First-principles data

DFT-r2SCAN predicts that Ba3Au4Zn2In2 [P-3m1] has a width of the photon-energy range with hyperbolic dispersion of 0.00 eV and a mean ε2 over 800–2500 nm (interband only, no Drude term) of 30.
DFT-r2SCAN gives YAg6Al6 [Immm, orthorhombic] a width of the photon-energy range with hyperbolic dispersion of 0.00 eV and a mean ε2 over 800–2500 nm (interband only, no Drude term) of 58.
DFT-r2SCAN gives Ag6Al5 [P-1, triclinic] a width of the photon-energy range with hyperbolic dispersion of 0.00 eV and a mean ε2 over 800–2500 nm (interband only, no Drude term) of 60.
DFT-r2SCAN gives Sc5Mg2Hf [I4/mmm, tetragonal] a width of the photon-energy range with hyperbolic dispersion of 0.00 eV and a mean ε2 over 800–2500 nm (interband only, no Drude term) of 38.
DFT-r2SCAN predicts that Y3In4Ge [I4/mcm, tetragonal] has a width of the photon-energy range with hyperbolic dispersion of 0.00 eV and a mean ε2 over 800–2500 nm (interband only, no Drude term) of 49.
DFT-r2SCAN predicts that ScHf4Al [C2/m, monoclinic] has a width of the photon-energy range with hyperbolic dispersion of 0.00 eV and a mean ε2 over 800–2500 nm (interband only, no Drude term) of 49.
DFT-r2SCAN gives Ba3Pt4Zn7 [C2/m, monoclinic] a width of the photon-energy range with hyperbolic dispersion of 0.00 eV and a mean ε2 over 800–2500 nm (interband only, no Drude term) of 35.
DFT-r2SCAN gives MgZn2-type SmRe2 a width of the photon-energy range with hyperbolic dispersion of 0.00 eV and a mean ε2 over 800–2500 nm (interband only, no Drude term) of 65.
DFT-r2SCAN predicts that Mg7In3 [C2/m, monoclinic] has a width of the photon-energy range with hyperbolic dispersion of 0.00 eV and a mean ε2 over 800–2500 nm (interband only, no Drude term) of 65.
DFT-r2SCAN gives Sr2Au4GaSi3 [P-4m2, tetragonal] a width of the photon-energy range with hyperbolic dispersion of 0.00 eV and a mean ε2 over 800–2500 nm (interband only, no Drude term) of 23.
DFT-r2SCAN gives CaMg14Hf [P-6m2, hexagonal] a width of the photon-energy range with hyperbolic dispersion of 0.00 eV and a mean ε2 over 800–2500 nm (interband only, no Drude term) of 63.
DFT-r2SCAN predicts that Ca5PtAu4 [P4/mmm, tetragonal] has a width of the photon-energy range with hyperbolic dispersion of 0.00 eV and a mean ε2 over 800–2500 nm (interband only, no Drude term) of 8.6.
DFT-r2SCAN gives Hf2V3Ru [R-3m] a width of the photon-energy range with hyperbolic dispersion of 0.00 eV and a mean ε2 over 800–2500 nm (interband only, no Drude term) of 50.
DFT-r2SCAN predicts that Y2PtAu [P21/m] has a width of the photon-energy range with hyperbolic dispersion of 0.00 eV and a mean ε2 over 800–2500 nm (interband only, no Drude term) of 37.
DFT-r2SCAN gives Sc4Mg3Ni [P4/mmm] a width of the photon-energy range with hyperbolic dispersion of 0.00 eV and a mean ε2 over 800–2500 nm (interband only, no Drude term) of 32.
DFT-r2SCAN predicts that La4In3Ga [P4/mmm, tetragonal] has a width of the photon-energy range with hyperbolic dispersion of 0.00 eV and a mean ε2 over 800–2500 nm (interband only, no Drude term) of 41.
DFT-r2SCAN predicts that Mg4AgAu2 [R-3m] has a width of the photon-energy range with hyperbolic dispersion of 0.00 eV and a mean ε2 over 800–2500 nm (interband only, no Drude term) of 47.
DFT-r2SCAN gives HfTi3Sb2 [I4mm, tetragonal] a width of the photon-energy range with hyperbolic dispersion of 0.00 eV and a mean ε2 over 800–2500 nm (interband only, no Drude term) of 34.
DFT-r2SCAN gives Rh2SnBi [P-6m2, hexagonal] a width of the photon-energy range with hyperbolic dispersion of 0.00 eV and a mean ε2 over 800–2500 nm (interband only, no Drude term) of 21.
DFT-r2SCAN gives Mg6In5Al [Immm] a width of the photon-energy range with hyperbolic dispersion of 0.00 eV and a mean ε2 over 800–2500 nm (interband only, no Drude term) of 20.
r2SCAN+rVV10 gives Ba4BiOTe [Cmcm] a width of the photon-energy range with hyperbolic dispersion of 0.00 eV and a mean ε2 over 800–2500 nm (interband only, no Drude term) of 4.4.
DFT-r2SCAN gives V4W3Ru [Pmmm, orthorhombic] a width of the photon-energy range with hyperbolic dispersion of 0.00 eV and a mean ε2 over 800–2500 nm (interband only, no Drude term) of 44.
DFT-r2SCAN gives SrPd4Al8 [I4/mmm, tetragonal] a width of the photon-energy range with hyperbolic dispersion of 0.00 eV and a mean ε2 over 800–2500 nm (interband only, no Drude term) of 37.
r2SCAN+rVV10 gives RbYCuSe3 [P21/m] a width of the photon-energy range with hyperbolic dispersion of 0.12 eV and a mean ε2 over 800–2500 nm (interband only, no Drude term) of 2.9.